[PET-OMAD-S (machine-learned potential)] VTa4MoC6 (P-3m1): unit cell volume (12 atoms) = 125.5 Å³